{"formula": "Sb10Se3", "sg": "R-3m, no. 166", "xc": "r²SCAN+rVV10", "E_hull [meV per atom]": 18, "energy of cohesion [eV atom⁻¹]": 2.87, "density of states at the Fermi level [per eV per atom]": 0.08, "unrenormalised electronic heat capacity coefficient [mJ/(mol K²)]": 2.3, "D_calc [g/cc]": 6.31, "heat of formation with spin-orbit effects included [eV atom⁻¹]": -0.091}
{"formula": "AlNb2Ta", "sg": "P4/mmm, no. 123", "xc": "PBEsol+DMFT", "Sommerfeld parameter γ [mJ/(mol K²)]": 6.468}
{"formula": "Ca3TiO5", "sg": "P21/m", "xc": "PET-MAD, harmonic, on a structure that the potential relaxed and DFT didn't", "upper-to-lower edge frequency ratio of the lowest phonon band gap (machine-learning potential, 1 if no gap)": 1.01, "zero-point vibrational energy (ZPVE) from a machine-learning interatomic potential [meV per atom]": 62.2, "vibrational contribution to the entropy at T = 298 K (ML potential) [J/(mol K)]": 173.7}
{"formula": "Hf12Ir49Re3", "sg": "Fm-3m, no. 225", "xc": "r²SCAN, harmonic, at constant volume", "constant-volume heat capacity at 298 K (r2SCAN, harmonic approximation) [J/(mol K)]": 1530}
{"formula": "PdSe3Si", "sg": "C2/m, no. 12", "xc": "r²SCAN+rVV10", "vibrational entropy at 50 K [J/(mol K)]": 23.0, "vibrational entropy at 100 K [J/(mol K)]": 60.5, "vibrational entropy at 200 K [J/(mol K)]": 122.0, "vibrational entropy at 298 K [J/(mol K)]": 165.5, "vibrational entropy at 600 K [J/(mol K)]": 248.0, "vibrational entropy at 1000 K [J/(mol K)]": 310.5}
{"formula": "Ga5IrY", "sg": "P4/mmm, no. 123", "xc": "DFT-r2SCAN", "E_hull [meV per atom]": 16, "energy of cohesion [eV atom⁻¹]": 4.23, "density of states at the Fermi level [per eV per atom]": 0.26, "unrenormalised electronic heat capacity coefficient [mJ/(mol K²)]": 4.20, "D_calc [g/cc]": 8.25, "heat of formation with spin-orbit effects included [eV atom⁻¹]": -0.594}
{"formula": "HLaPb", "sg": "Cmcm, no. 63", "xc": "DFT-r2SCAN", "E_hull [meV per atom]": 0.0, "energy of cohesion [eV atom⁻¹]": 3.76, "density of states at the Fermi level [per eV per atom]": 0.26, "unrenormalised electronic heat capacity coefficient [mJ/(mol K²)]": 1.80, "D_calc [g/cc]": 8.67, "heat of formation with spin-orbit effects included [eV atom⁻¹]": -0.758}
{"formula": "CaS4Ti2", "sg": "P-1, no. 2", "xc": "DFT-r2SCAN", "E_hull [meV per atom]": 52, "energy of cohesion [eV atom⁻¹]": 5.15, "density of states at the Fermi level [per eV per atom]": 0.20, "unrenormalised electronic heat capacity coefficient [mJ/(mol K²)]": 3.36, "D_calc [g/cc]": 3.08}
{"formula": "BiCuPd14", "sg": "Amm2, no. 38", "xc": "DFT-r2SCAN", "E_hull [meV per atom]": 40, "energy of cohesion [eV atom⁻¹]": 4.03, "density of states at the Fermi level [per eV per atom]": 1.15, "unrenormalised electronic heat capacity coefficient [mJ/(mol K²)]": 43.4, "D_calc [g/cc]": 11.95, "heat of formation with spin-orbit effects included [eV atom⁻¹]": -0.037}
{"formula": "Ba3LaScS6", "sg": "R-3c", "xc": "r²SCAN+rVV10", "constant-volume heat capacity at 50 K [J/(mol K)]": 84, "constant-volume heat capacity at 100 K [J/(mol K)]": 173, "constant-volume heat capacity at 200 K [J/(mol K)]": 239, "constant-volume heat capacity at 298 K [J/(mol K)]": 257, "constant-volume heat capacity at 600 K [J/(mol K)]": 270, "constant-volume heat capacity at 1000 K [J/(mol K)]": 273}
{"formula": "AsAu2", "sg": "Fm-3m, no. 225", "xc": "DFT-PBEsol", "lowest q = 0 optical phonon frequency ν_opt (minus sign if imaginary) [cm-1]": 77.92, "average linear thermal expansion coefficient at room temperature [ppm/°C]": 15.94, "macroscopic Grüneisen parameter at room temperature": 2.621, "heat capacity at constant pressure (300 K) [J/(mol K)]": 77.01, "S(298.15 K) [J/(mol K)]": 169.83}
{"formula": "AlHf2Mn8Nb", "sg": "P3m1, no. 156", "xc": "DFT-r2SCAN", "E_hull [meV per atom]": 35, "energy of cohesion [eV atom⁻¹]": 4.19, "density of states at the Fermi level [per eV per atom]": 0.73, "unrenormalised electronic heat capacity coefficient [mJ/(mol K²)]": 20.6, "D_calc [g/cc]": 8.49, "heat of formation with spin-orbit effects included [eV atom⁻¹]": -0.142}
{"formula": "Ag2LaMg3", "sg": "P6/mmm, no. 191", "xc": "DFT-r2SCAN", "E_hull [meV per atom]": 0.0, "energy of cohesion [eV atom⁻¹]": 2.70, "density of states at the Fermi level [per eV per atom]": 0.66, "unrenormalised electronic heat capacity coefficient [mJ/(mol K²)]": 9.30, "D_calc [g/cc]": 5.11}
{"formula": "N4TiV2Zr", "sg": "P3m1, no. 156", "case": "constrained to the TiNbV2N4 lattice", "xc": "PBEsol+DMFT", "Sommerfeld parameter γ [mJ/(mol K²)]": 12.488}
{"formula": "HfTa2Ru", "sg": "Immm", "xc": "DFT-r2SCAN", "E_hull [meV per atom]": 74, "energy of cohesion [eV atom⁻¹]": 7.51, "density of states at the Fermi level [per eV per atom]": 0.45, "unrenormalised electronic heat capacity coefficient [mJ/(mol K²)]": 4.24, "D_calc [g/cc]": 15.21, "heat of formation with spin-orbit effects included [eV atom⁻¹]": -0.368}
{"formula": "Sc7GaS5", "sg": "Cmcm", "xc": "DFT-r2SCAN", "E_hull [meV per atom]": 5, "energy of cohesion [eV atom⁻¹]": 5.29, "density of states at the Fermi level [per eV per atom]": 0.60, "unrenormalised electronic heat capacity coefficient [mJ/(mol K²)]": 18.2, "D_calc [g/cc]": 3.73}
{"formula": "MnFeP4O12", "sg": "C2/c", "xc": "r²SCAN+U", "constant-volume heat capacity at 50 K [J/(mol K)]": 47, "constant-volume heat capacity at 100 K [J/(mol K)]": 119, "constant-volume heat capacity at 200 K [J/(mol K)]": 223, "constant-volume heat capacity at 298 K [J/(mol K)]": 286, "constant-volume heat capacity at 600 K [J/(mol K)]": 382, "constant-volume heat capacity at 1000 K [J/(mol K)]": 421}
{"formula": "Fe2Zn3", "sg": "P-3m1, no. 164", "xc": "PBEsol+DMFT", "Sommerfeld parameter γ [mJ/(mol K²)]": 126.05}
{"formula": "NiPd3S4", "sg": "P4_2/m, no. 84", "xc": "DFT-r2SCAN", "constant-volume heat capacity at 50 K [J/(mol K)]": 36.0, "constant-volume heat capacity at 100 K [J/(mol K)]": 89.6, "constant-volume heat capacity at 200 K [J/(mol K)]": 151.2, "constant-volume heat capacity at 298 K [J/(mol K)]": 174.4, "constant-volume heat capacity at 600 K [J/(mol K)]": 192.8, "constant-volume heat capacity at 1000 K [J/(mol K)]": 196.8}
{"formula": "cubic magnesium peroxide (MgO2)", "xc": "harmonic phonons in HSE06 (as a correction to r²SCAN's)", "upper edge divided by lower edge of the lowest-frequency gap in the HSE06 phonon spectrum (set to 1 without a gap)": 1.65, "zero-point vibrational energy calculated with HSE06 [meV per atom]": 80.1, "S_vib (298 K, HSE06) [J/(mol K)]": 41.7, "lattice heat capacity at 298 K from HSE06 harmonic phonons [J/(mol K)]": 53.1}
{"formula": "Ni3Se8", "sg": "R-3, no. 148", "xc": "DFT-r2SCAN", "E_hull [meV per atom]": 31, "energy of cohesion [eV atom⁻¹]": 3.34, "density of states at the Fermi level [per eV per atom]": 0.38, "unrenormalised electronic heat capacity coefficient [mJ/(mol K²)]": 9.9, "D_calc [g/cc]": 6.30}
{"formula": "Pb2SrS3", "sg": "P-3m1", "xc": "DFT-PBEsol", "lowest q = 0 optical phonon frequency ν_opt (minus sign if imaginary) [cm-1]": 45.14, "average linear thermal expansion coefficient at room temperature [ppm/°C]": 16.97, "basal-plane linear expansion coefficient α⊥ at room temperature [ppm/°C]": 18.74, "CTE ∥ c at room temperature [ppm/°C]": 13.44, "macroscopic Grüneisen parameter at room temperature": 1.936, "heat capacity at constant pressure (300 K) [J/(mol K)]": 148.20}
{"formula": "AgLi2S4Sb", "sg": "I-4, no. 82", "xc": "DFT-r2SCAN", "constant-volume heat capacity at 50 K [J/(mol K)]": 53.6, "constant-volume heat capacity at 100 K [J/(mol K)]": 100.8, "constant-volume heat capacity at 200 K [J/(mol K)]": 157.6, "constant-volume heat capacity at 298 K [J/(mol K)]": 177.6, "constant-volume heat capacity at 600 K [J/(mol K)]": 193.6, "constant-volume heat capacity at 1000 K [J/(mol K)]": 197.6}
{"formula": "Au2Cu2Ni5", "sg": "Immm, no. 71", "case": "under biaxial strain of -1% in the (001) plane", "xc": "PBEsol+DMFT", "Sommerfeld parameter γ [mJ/(mol K²)]": 71.964}
{"formula": "Ba2CeO6Y", "sg": "P2_1/c, no. 14", "xc": "DFT-r2SCAN", "E_hull [meV per atom]": 83, "energy of cohesion [eV atom⁻¹]": 6.12, "density of states at the Fermi level [per eV per atom]": 0.52, "unrenormalised electronic heat capacity coefficient [mJ/(mol K²)]": 12.3, "D_calc [g/cc]": 5.92}
{"formula": "CaMgZn11", "sg": "C2/m", "xc": "DFT-r2SCAN", "E_hull [meV per atom]": 82, "energy of cohesion [eV atom⁻¹]": 1.66, "density of states at the Fermi level [per eV per atom]": 0.27, "unrenormalised electronic heat capacity coefficient [mJ/(mol K²)]": 8.3, "D_calc [g/cc]": 6.28}
{"formula": "diniobium carbide (Nb2C)", "sg": "P-3m1, no. 164", "xc": "DFT-r2SCAN", "E_hull [meV per atom]": 11, "energy of cohesion [eV atom⁻¹]": 7.41, "density of states at the Fermi level [per eV per atom]": 0.27, "unrenormalised electronic heat capacity coefficient [mJ/(mol K²)]": 1.95, "D_calc [g/cc]": 7.75, "measured": "density 7.85 g/cm³ (Mo2C type, x-ray); Nb2C (hexagonal, P63/mmc): cohesive energy 8.1 eV per atom (atomization energy from thermochemical data at 298 K); NbC0.5 (alloy, orthorhombic): Sommerfeld coefficient 0.839 mJ/(mol K²)"}
{"formula": "Sc8Ru2Pt", "sg": "Imm2", "xc": "DFT-r2SCAN", "E_hull [meV per atom]": 26, "energy of cohesion [eV atom⁻¹]": 5.13, "density of states at the Fermi level [per eV per atom]": 1.02, "unrenormalised electronic heat capacity coefficient [mJ/(mol K²)]": 26.3, "D_calc [g/cc]": 5.65, "heat of formation with spin-orbit effects included [eV atom⁻¹]": -0.540}
{"formula": "AsMoO5", "sg": "C2/c, no. 15", "case": "pressure: 4 GPa", "xc": "PBEsol+DMFT", "Sommerfeld parameter γ [mJ/(mol K²)]": 30.408}
{"formula": "F5PdRb2", "sg": "P4/mmm, no. 123", "case": "under biaxial strain of -2.4% in the (100) plane", "xc": "PBEsol+DMFT", "Sommerfeld parameter γ [mJ/(mol K²)]": 10.824}
{"formula": "magnesium germanium nitride (MgGeN2)", "sg": "P3m1, no. 156", "xc": "PET-OMAD-S (machine-learned potential)", "lowest q = 0 optical phonon frequency ν_opt (minus sign if imaginary) [cm-1]": 121.7, "average linear thermal expansion coefficient at room temperature [ppm/°C]": 5.687, "basal-plane linear expansion coefficient α⊥ at room temperature [ppm/°C]": 5.897, "CTE ∥ c at room temperature [ppm/°C]": 5.269, "macroscopic Grüneisen parameter at room temperature": 0.946, "heat capacity at constant pressure (300 K) [J/(mol K)]": 71.12}
{"formula": "CPtTa2", "sg": "R-3m, no. 166", "xc": "DFT-r2SCAN", "E_hull [meV per atom]": 102, "energy of cohesion [eV atom⁻¹]": 7.95, "density of states at the Fermi level [per eV per atom]": 0.61, "unrenormalised electronic heat capacity coefficient [mJ/(mol K²)]": 5.80, "D_calc [g/cc]": 16.67, "heat of formation with spin-orbit effects included [eV atom⁻¹]": -0.650}